Simulation summary

1. barium scandium silicide (BaScSi) (space group P4/nmm): r²SCAN bare conduction-electron plasma energy Ep 2.06 eV, ħω of the lowest plasmon 10.58 eV, percentage of solar radiation absorbed by an opaque slab 60 %, luminous transmittance of a 10 nm thick film 30 %, hyperbolic spectral bandwidth Δ(ħω) 0.00 eV, avg. Im ε_inter for λ from 800 to 2500 nm 12
2. AgIr2O6 (space group P-31m): r²SCAN total DOS at the Fermi energy calculated with SOC 0.51 per eV per atom
3. sillimanite (Al₂SiO₅) (space group Pnma), oxygen vacancy (VO), crystallographic site 4c, frac. coords. [0.0, 0.25, 0.52]: DD-RSH-CAM (remark: further charges may be stable) (+2/0) thermodynamic transition level above the valence band edge 5.64 eV, (+2/0) thermodynamic transition level below the conduction band edge 3.91 eV
4. Ac2AuIrO8 (space group P-1): r²SCAN energy offset ΔE to the next same-spin valence band 0.13 eV
5. CoGa₂TeO₆ (space group C2/c): r2SCAN+U absolute local spin moment on Co including SOC 2.59 μB
6. Hf₂AlN MAX phase (space group P6₃/mmc): r²SCAN mass density 10.59 g/cm^3, E_hull (compound itself excluded from the hull) 33 meV/atom, cohesive energy Ec 6.50 eV/atom, density of states at the Fermi level 0.34 per eV per atom
7. Fm3̄m Al (110)/Cmc2₁ Ca₃Ti₂O₇ (100) interface, fit 3: r2SCAN+rVV10 with HSE06 band edges (remark: this method failed a lab check: a barrier's change between two metals on one substrate) Schottky barrier to the conduction band 0.186 eV, Schottky barrier to the valence band 3.85 eV
8. amorphous 87SiO₂–13CaO (mol%): r2SCAN+rVV10 (remark: a learned potential made the glass; this method failed its lab check; its conductivities tend to be low) Allen-Feldman thermal conductivity at 300 K 0.894 W m-1 K-1, thermal diffusivity α at 300 K 0.523 mm²/s
9. intermetallic TiCoCu (space group Cmcm): r2SCAN+SOC orbital contribution to the Ti magnetic moment with spins oriented along the a axis -0.008 μB, local orbital moment on Ti for spin quantisation along the c axis -0.006 μB
10. manganese iron iridium germanide (MnFeIrGe) (space group Pmn2₁): r²SCAN average Bader charge of Mn 0.75 e, average Bader charge of Fe 0.27 e, average Bader charge of Ir -1.21 e, average Bader charge of Ge 0.19 e
11. HP1-SiS2 (space group P21/c), +0.8% uniaxial strain along [010]: rMGGAC calculated energy band gap 4.07 eV
12. Bi2Mo3O12 (space group P21/c): LDA lattice constant a 7.618 Å, b lattice parameter 11.126 Å, unit-cell parameter c 11.775 Å, beta 115.50 °